PtS (P42/mmc) | HSE06 | cell volume V (4 atoms) 74.40 Å³ | volume per atom 18.60 Å³
Cd$_3$SSe$_2$ (Cm, No. 8) | PBEsol | unit cell volume (Z = 4) 649.4 Å³ | volume per atom 27.06 Å³
Sc$_2$GaAlO$_6$ (R3, No. 146) | TPSS | unit cell volume (hexagonal axes, 30 atoms) 311.4 Å³ | volume per atom 10.38 Å³
germanium selenide (GeSe) (P6$_3$/mmc, No. 194) | rev-vdW-DF2 | cell volume V 91.53 Å³ | number of formula units Z 2 | volume per atom 22.88 Å³